DFT results

Within r²SCAN+rVV10, orthorhombic BaCO$_3$(101) on a cubic CuCl(110) substrate is found to have a work of separation W$_{sep}$ of 0.362 J m⁻², a shortest interatomic distance across the interface of 1.91 angstrom and an interface dipole barrier of -0.931 eV.
Within PBEsol, Li2EuGeS4 [I-42m] (-0.75% biaxial strain in the (100) plane) is found to have a maximum site-projected spin moment of 6.601 Bohr magnetons, an energy relative to the unstrained structure of 0.747 meV atom⁻¹ and an average in-plane normal stress (+ tensile, − compressive) of -0.687 GPa.
TaWMo$_2$ [Imm2, no. 44] was studied in SevenNet-l3i5 (machine-learned potential), where its Hill-averaged shear modulus G$_H$ equals 67.95 GPa, its Hill-averaged Young's modulus equals 188.1 GPa, its Hill-averaged Poisson ratio equals 0.384, its polycrystalline longitudinal sound velocity equals 5.056 km/s, its aggregate shear-wave velocity V$_S$ equals 2.196 km/s and its Debye temperature from elastic wave velocities equals 290.7 K.
Within r2SCAN, AlNb$_3$(AsO$_4$)$_6$ [R3, no. 146] is found to have a bulk modulus B of 39 GPa.
Within r²SCAN+U, Sr$_6$Cr$_2$RuO$_{12}$ [P$\bar{1}$, no. 2] is found to have a chromium site moment of 1.97 Bohr magnetons and a ruthenium site moment of -1.44 Bohr magnetons.
ZnNi$_3$O$_4$ [P$\bar{3}$m1, no. 164] was studied in r²SCAN+U, where its mean atomic volume equals 9.3 Å3/atom.
Zr$_5$CN$_4$ [I4/m, no. 87] was studied in r2SCAN, where its mean atomic volume equals 12.3 Å3/atom.
La4AuTe2Se [#10] was studied in r²SCAN+rVV10, where its reflectance at a wavelength of 450 nm equals 22 %, its reflectance at a wavelength of 550 nm equals 19 %, its reflectance at a wavelength of 633 nm equals 33 % and its reflectance at a wavelength of 650 nm equals 36 %.
Within r2SCAN, Ca4Pd2PtAg [R-3m] is found to have a density of states at the Fermi level with spin-orbit coupling of 0.23 per eV per atom.
C14H10Br2CoN2S2 [P2/c] was studied in r²SCAN+rVV10, where its theoretical band gap equals 1.92 eV.
Within r2SCAN, HfCo$_7$ [P4/mmm, no. 123] is found to have an average Bader charge of Hf of 1.45 e and an average Bader charge of Co of -0.21 e.
Within r²SCAN with HSE06 band edges, Tl replacing Pb ($\mathrm{Tl_{Pb}}$) in AgPbAsS$_3$ [P2$_1$/c, no. 14] (optimal growth conditions for forming the defect) is found to have an E$_f$(q = +1, E$_F$ = E$_{VBM}$) of 0.34 eV, an E$_f$(q = 0, E$_F$ = E$_{VBM}$) of 0.66 eV and an E$_f$(q = -1, E$_F$ = E$_{VBM}$) of 1.01 eV.
Within r²SCAN shifted to the HSE06 gap, AgRhSe2 [R-3m] is found to have a n(0) of 3.42, an electronic contribution to the dielectric constant of 11.7, a refractive index at 589 nm of 4.45, a long-wavelength refractive-index anisotropy of 0.020, a double refraction for 589 nm light of 0.031 and an E$_{onset}$ (direct absorption, α = 1/μm) of 1.69 eV.
Within r2SCAN, CuPdSbS$_3$ [P2$_1$2$_1$2$_1$, no. 19] is found to have a shortest Cu–S bond length of 2.27 angstrom, a shortest Pd–S bond length of 2.33 angstrom and a shortest Sb–S bond length of 2.52 angstrom.
Within r2SCAN, LaInPO [R-3m] is found to have an ε(0) of 18.7.
WMo$_6$ [I4/mmm, no. 139] was studied in r2SCAN, where its Im ε$_{inter}$ at ħω = 3 eV equals 25 and its Im ε$_{inter}$ at ħω = 5 eV equals 23.
ZnSb$_2$ [P2$_1$/c, no. 14] was studied in r²SCAN+rVV10, where its net magnetization equals 0.00 μB per atom.
Within r²SCAN and HSE06, LiRuF$_6$ [R$\bar{3}$, no. 148] is found to have an electronic contribution to the dielectric constant of 2.47, an ionic dielectric constant of 3.46, a RI of 1.57, a refractive index anisotropy (Δn) of 0.003, a normal-incidence reflectivity from ε$_∞$ of 0.050 and an electronic polarisability of 7.74 Å³ per formula unit.
Ca$_2$YSbO$_6$ [Pc, no. 7] was studied in r2SCAN, where its largest linear electro-optic coefficient equals 3.53 pm/V, its (n³r)_max equals 25.3 pm/V and its maximum n³r/ε with ε along the applied field equals 0.89 pm/V.
MgAg2In [P4/mmm] was studied in r2SCAN, where its EFG V$_{zz}$ (In) equals -6.96 ×10²¹ V/m², its asymmetry parameter η of the In EFG tensor equals 0.00, its magnitude of C$_Q$(In) equals 130 MHz and its highest nuclear quadrupole resonance frequency of indium equals 21.7 MHz.
CuAu$_2$Te$_4$ [C2/m, no. 12] was studied in r2SCAN, where its elastic modulus c$_{11}$ equals 96.9 GPa, its elastic modulus c$_{12}$ equals 60.8 GPa, its elastic modulus c$_{13}$ equals 59.9 GPa, its elastic modulus c$_{22}$ equals 109 GPa, its elastic modulus c$_{23}$ equals 67.0 GPa and its elastic modulus c$_{33}$ equals 83.6 GPa.
Within r2SCAN, Eu$_3$Pt$_2$ [R$\bar{3}$, no. 148] is found to have a mean atomic volume of 26.9 Å3/atom.
Sr$_6$SeS$_5$ [C2/m, no. 12] (600 K) was studied in r²SCAN+rVV10, where its κ$_{lat}$ equals 4.0 W m-1 K-1, its k$_L$ (no isotope scattering) equals 4.0 W m-1 K-1, its κ$_L$ at 100 nm grain size equals 2.6 W m-1 K-1, its lattice thermal diffusivity equals 2.7 mm²/s, its isochoric heat capacity Cv equals 1.47 MJ/(m³ K) and its C$_v$-weighted anharmonic phonon linewidth as % of frequency equals 2.6.
BaAu2Sn2 [I4/mmm] (on the lattice of BaAu2Ga2) was studied in HSE12s, where its density of electronic states g(E) within roughly 0.2 eV on either side of the Fermi level equals 0.362 states/eV per atom.